DFT results

With r2SCAN and HSE06, we obtain for Zn2AlCr3S8 (space group #166) a total (electronic + ionic) dielectric constant of 10.3.

With GGA-PBEsol, we obtain for Cs2CdO2 (space group #139) a total (electronic + ionic) dielectric constant of 9.4.

Measurements on unstrained Ga2S3 (γ, F-43m) find a static permittivity of 7.5 (298 K, infrared reflectivity). Calculations on hexagonal Ga2S3 (+1% (0001) biaxial strain) with r²SCAN yield a total (electronic + ionic) dielectric constant of 9.3.

Calculations on CaMnTeO6 (space group #163) with r2SCAN+U and HSE06 yield a total (electronic + ionic) dielectric constant of 10.4.

With PBEsol+D3(BJ), we obtain for BeZn3Te4 (space group #215) a total (electronic + ionic) dielectric constant of 10.4.

Calculations on Nb2MoO8 (space group P1) with r²SCAN yield a total (electronic + ionic) dielectric constant of 22.6.

Calculations on Ni2GaO2(BO3) (space group Pbam) with r2SCAN+U and HSE06 yield a total (electronic + ionic) dielectric constant of 9.2.

Calculations on Ba2CaSe3 (space group #164) with GGA-PBEsol yield a total (electronic + ionic) dielectric constant of 13.4.

With GGA-PBEsol, we obtain for K2UO4 (space group #139) a total (electronic + ionic) dielectric constant of 12.9.

Calculations on Ca3ReO6 (space group #14) with PBEsol+U yield a total (electronic + ionic) dielectric constant of 24.4.

With r²SCAN, we obtain for BiZnInS4 (space group Imma) a total (electronic + ionic) dielectric constant of 18.4.

With r²SCAN, we obtain for CaBi2TiO6 (space group #146) a total (electronic + ionic) dielectric constant of 34.9.

Calculations on ZrGeO4 (space group #65) with r2SCAN+D3(BJ)-ATM yield a total (electronic + ionic) dielectric constant of 22.9.

Calculations on Ag2TiSe3 (space group #44) with r²SCAN yield a total (electronic + ionic) dielectric constant of 12.3.

With r²SCAN, we obtain for InAl3(BO3)4 (space group #155) a total (electronic + ionic) dielectric constant of 9.1.

With GGA-PBEsol, we obtain for LiTaF6 (space group #12) (with the lattice vectors of LiVF6) a total (electronic + ionic) dielectric constant of 6.0.

With GGA-PBEsol, we obtain for Ba2SrCl6 (space group #189) (shear strain of +4.5% between the [1-100] and [0001] directions) a total (electronic + ionic) dielectric constant of 10.4.

Calculations on Cs3RbCu2As2 (space group #6) with r²SCAN (remark: doubtful) yield a total (electronic + ionic) dielectric constant of 12.0.

Experiment gives GaPO4 (alpha-quartz type, P3121) a static permittivity of 6.6 (single crystal, along c, 298 K, unclamped, at 1 kHz). With B3LYP, we obtain for cristobalite-type GaPO4 (space group #20) a total (electronic + ionic) dielectric constant of 4.4.

With r²SCAN, we obtain for B-type AlP3O9 (space group P21/c) a total (electronic + ionic) dielectric constant of 4.3.

With r²SCAN, we obtain for Na4SiO4 (space group P-1) a total (electronic + ionic) dielectric constant of 6.2.

Calculations on LiTbP4O12 (space group C2/c) with r²SCAN yield a total (electronic + ionic) dielectric constant of 6.2.

With r²SCAN, we obtain for Ag2AlAsS4 (space group #1) a total (electronic + ionic) dielectric constant of 11.0.

With r²SCAN, we obtain for MgSi2O5 (space group #2) a total (electronic + ionic) dielectric constant of 4.5.

Calculations on Na2UO4 (space group Pbam) (+1.5% shear strain between [010] and [100]) with r²SCAN yield a total (electronic + ionic) dielectric constant of 10.3.

Calculations on K2WO2F4 (space group #12) with GGA-PBEsol yield a total (electronic + ionic) dielectric constant of 12.4.

Calculations on SrCa2BiN (space group P4/mmm) with r2SCAN and r2SCAN+rVV10 yield a total (electronic + ionic) dielectric constant of 26.7.

In the lab, As2O3 (senarmontite type, Fd-3m) shows a static permittivity of 3.3. Calculations on claudetite (As2O3) with r2SCAN+rVV10 yield a total (electronic + ionic) dielectric constant of 7.3.

With r²SCAN, we obtain for wülfingite (Zn(OH)2) a total (electronic + ionic) dielectric constant of 5.1.

Calculations on Sr4O3F2 (space group C2/m) with r²SCAN yield a total (electronic + ionic) dielectric constant of 9.8.

With r2SCAN and HSE06, we obtain for SnNbF6 (space group #12) (remark: has imaginary modes) a total (electronic + ionic) dielectric constant of 24.4.

With GGA-PBEsol, we obtain for half-Heusler NbRuSb (space group F-43m) a total (electronic + ionic) dielectric constant of 37.1.